Calculated properties

Cmcm LaRh(010) on Fm-3m TaN(100) by r2SCAN+rVV10 -> work of separation 1.48 J/m2, minimum interfacial distance 2.06 Å, contact potential difference V$_{CPD}$ -0.38 eV
SiGe$_2$P$_3$ [P$\bar{1}$, no. 2] by r2SCAN+D3(BJ) -> formation energy from the elements -0.06 eV per atom
BaCr2O5 [Pmmn] by HSEsol -> calculated E$_g$^dir 2.708 eV, maximum atom-resolved spin moment 1.640 Bohr magnetons
AgZn$_2$GaS$_4$, slab model of the (100) surface, approximately 11 Å in thickness, {110}-oriented with respect to the parent tetragonal axes by HSE06 -> ionisation energy 6.87 eV
Ca$_2$Ru$_2$C$_3$ [P2$_1$/c, no. 14] by r2SCAN -> NN Ru–C separation 1.86 Å, NN Ca–C separation 2.57 Å
BaTa2V2O11 [R-3m], (0001) surface, ending in half a plane of Ba over O, from the bulk band edges by r2SCAN -> E$_{vac}$ − E$_{CBM}$ 2.57 eV
Cu(111)–W-terminated WC(0001) interface by r2SCAN+rVV10 -> work of separation 4.16 J/m2, W$_{ad}$ (capped at 2γ_metal) 3.71 J/m2, contact angle 0 deg, interfacial separation 2.22 Å
LaMg$_2$Zn$_3$ [P6/mmm, no. 191] by r2SCAN -> real part of the dielectric function at 633 nm -14, imaginary part of the dielectric constant at a wavelength of 633 nm 32